First-principles data

Crystal	Symmetry	Case	Theory	Result
vacancy-ordered double perovskite Rb2SeBr6	Fm-3m	-	HSE06	m_e* 0.41 m_e
9R-BaMnO3	R-3m, No. 166	calculated at 300 K	r2SCAN+U	κ_L along a 5.9 W/(m·K); b-axis lattice thermal conductivity 5.9 W/(m·K); c-axis lattice thermal conductivity 7.1 W/(m·K)
orthorhombic In2Ga3AsSb4	Imm2, No. 44	(010)-oriented surface, 6.6 Å slab	HSE06	theoretical VBM–CBM gap 0.36 eV
rhombohedral TlSc3(BO3)4	R32, No. 155	-	r2SCAN	phonon cutoff frequency 1407 cm^-1; highest long-wavelength LO phonon frequency ω_LO 1388 cm^-1; phonon band center 519 cm^-1; Debye temperature from the mean phonon frequency 997 K; width of the widest forbidden frequency range between phonon bands 190 cm^-1; phonon zero-point energy E_ZP 96.6 meV atom⁻¹
cubic Ti-Tl-Bi compound Ti6TlBi	Pm-3, No. 200	-	r2SCAN	maximum atomic magnetic moment μ_max 0.79 Bohr magnetons; saturation magnetisation μ_0M_s 0.52 T; spin polarization ratio at the Fermi energy (absolute value) 12 %; ferromagnetic stabilization energy relative to the lowest competing magnetic order 10 meV per magnetic atom
hexagonal Ca-Y-Pd-Al compound CaYPd4Al2	P-6m2, No. 187	neutral Ca vacancy (V_Ca), Ca-rich conditions	r2SCAN	unrelaxed defect formation energy 3.31 eV; change in net magnetic moment 0.0 Bohr magnetons
cubic indium aluminum antimonide In3AlSb4	P-43m, No. 215	In-site Mg (Mg_In), in the growth environment that most promotes this defect	r2SCAN+rVV10 with HSE06 band edges	formation energy with the Fermi level at midgap 0.30 eV
nadorite (PbSbO2Cl)	-	-	r2SCAN	electron Fröhlich parameter α_e 1.82; binding energy of the electron polaron 69 meV; electron polaron effective mass 0.47 m_e; Fröhlich coupling constant α for holes 4.97; hole polaron binding energy 207 meV; mean energy of the longitudinal polar phonons 37 meV
trigonal zirconium tin sulfide ZrSn2S6	P-31m, No. 162	sheet, 1-layer	PET-OMAD-S+D3(BJ) (machine-learned potential)	cleaving energy 0.51 J m-2
rhombohedral cadmium zinc aluminum oxide CdZnAl4O8	R3m, No. 160	-	HSE06	theoretical smallest valence-to-conduction band gap at the same k-point 4.228 eV
trigonal Au-Cu-Sn compound Au5CuSn6	P-31m, No. 162	(10-10)-oriented surface, 12.9 Å slab	LDA	near-Fermi-level density of states (DOS, window half-width ≈ 0.2 eV) 0.426 states/eV per atom
monoclinic MgZn2TeO6	C2/c, No. 15	calculated at 300 K	r2SCAN	phonon thermal conductivity (κ_ph) 12 W/(m·K); lattice thermal conductivity κ_l in the absence of isotopic disorder 12 W/(m·K); lattice thermal conductivity including grain-boundary scattering (100 nm grains) 5.5 W/(m·K); thermal diffusivity of the lattice 4.4 mm²/s; C_V per unit volume 2.70 MJ/(m³ K); heat-capacity-weighted anharmonic phonon linewidth as a percentage of frequency 1.4
Y2SiO5(10-1) on top of InSe(0001) (P-6m2)	-	-	r2SCAN+rVV10 with HSE06 band edges	valence band offset ΔE_v (positive if lower in InSe) -2.42 eV; conduction band offset ΔE_c (positive if lower in InSe) 3.04 eV
La12Ni5Zn	Immm	-	r2SCAN	ω_p 1.92 eV; root-mean-square Fermi velocity 2.15 ×10⁵ m/s; ρ_0 × λ 31.2 ×10⁻¹⁶ Ω m²; ω_p,min 1.86 eV; highest plasma frequency ω_p in any direction 2.00 eV; resistivity–mean free path product along the best axis 29.4 ×10⁻¹⁶ Ω m²
rhombohedral Hg2Cd3Se3Te2	R3m, No. 160	-	r2SCAN	volumetric mass density 6.465 g/cc; avg. NN distance r_NN 2.717 Å; a-axis length 4.475 Å; lattice parameter c 54.67 Å; average of the 4 shortest interatomic distances from the Hg site 2.737 Å
tetragonal yttrium scandium antimonide YScSb	P4/nmm, No. 129	(101)-oriented surface, terminated by Sb over Sc	r2SCAN	surface energy γ 1.26 J m-2